DFT results

B2 Be2 O5 (Cmc21, orthorhombic) was studied in DFT-r2SCAN, where its compression modulus equals 185 GPa.
Cs1 F6 Pu1 Rb2 (P21/c, monoclinic) was studied in DFT-r2SCAN, where its E(VB) − E(VB−1) in the spin channel of the valence-band maximum equals 0.00 eV.